First-principles data

PET-OMat-S (machine-learned potential) predicts that Ca3Mg3Ag5Au (space group Cm) has a formation energy per atom of -0.4 eV atom⁻¹. hybrid DFT (HSE06) predicts that MgCo$_4$P$_{12}$O$_{36}$ (space group P1) has a calculated E$_g$ of 0.1 eV. DFT (r2SCAN) gives a statistically disordered mixed crystal of Y$_3$Ru$_{0.25}$Rh$_{0.75}$ (space group Pnma) a mixing enthalpy of 2.2 meV per atom, a regular solution parameter Ω of 0.047 eV per shared site, a net spin moment m$_s$ of 0.10 Bohr magnetons per atom, a mass density of 5.64 g/cc and a relative excess volume V^E/V$_{Vegard}$ of 0.1 %. DFT (r2SCAN) predicts that La$_2$MgAg$_3$Sn$_4$ (space group P$\bar{4}$m2) has a calculated energy gap including spin-orbit interaction of 0.00 eV. DFT (r2SCAN) gives Zr4HfTaMo2C8 (space group C2/m) (+2% biaxial strain in the (001) plane) a maximum distance from Zr to its first-shell neighbors of 2.358 angstrom and a strain along the (001) plane normal of -1.177 %. r2SCAN+rVV10 predicts that C$_{12}$H$_{18}$N$_2$Zn (space group P$\bar{1}$) has a N 2p electron count per atom (filled states) of 3.7, an occupied N 2p band centre relative to the VBM of -4.78 eV, a H 1s electron count per atom (filled states) of 0.7, an occupied H 1s band centre relative to the VBM of -5.36 eV, a Zn 3d electron count per atom (filled states) of 9.9 and an occupied Zn 3d band centre relative to the VBM of -5.50 eV. DFT (r2SCAN) gives the (1 1 0) surface of Mn$_2$TaAl (space group Fm$\bar{3}$m) (Mn$_2$TaAl-terminated, with Mn$_2$TaAl beneath) a surface energy of 2.0 J m⁻². DFT (r2SCAN) predicts that Sc$_6$FeP$_2$ (space group Pmc2$_1$) has a local magnetic moment on Fe of -2.12 Bohr magnetons. DFT (LDA) predicts that Li2BaSnO4 (space group I-42m) (remark: doubtful: it includes the strain energy of another functional's geometry) has a formation energy per atom of -2.3 eV atom⁻¹. hybrid DFT (HSE06) gives the (1 1 $\bar{1}$) surface of Pd$_3$(AsO$_4$)$_2$ (space group P$\bar{1}$) (O-terminated, with O and As beneath, from the bulk band edges) a CBM depth below vacuum of 4.6 eV. AM05 predicts that Zr$_6$WPt (space group I4/mmm) (uniaxial strain ∥ [110]: -1.6%) has a calculated E$_g$ of 0.0 eV. hybrid DFT (HSE06) gives MgNb2Ir3 (space group P4/mmm) a wavenumber of the lowest-lying optical phonon at the Brillouin zone centre (negative if imaginary) of 76.96 1/cm. DFT (r2SCAN) predicts that Mg5Ag4Ga4 (space group I4/m) has an interband ε$_2$ at 0.5 eV of 163, an interband ε$_2$ at 0.75 eV of 94, an interband ε$_2$ at 1 eV of 66, an interband ε$_2$ at 1.25 eV of 40, an interband ε$_2$ at 1.5 eV of 33 and an interband ε$_2$ at 2 eV of 21. DFT (r2SCAN) gives Y$_3$Si$_6$N$_{11}$ (space group P4bm) a net spin moment of 0.0 Bohr magnetons per atom. DFT (r2SCAN) gives Sr$_2$IrTaO$_6$ (space group Fm$\bar{3}$m) a VB1–VB2 splitting of 0.00 eV. DFT (r2SCAN) gives Cs$_2$SrF$_4$ (space group I4/mmm) (-0.5% equibiaxial strain in (001)) (remark: without LO-TO splitting) a highest Γ-point phonon frequency of 384 1/cm.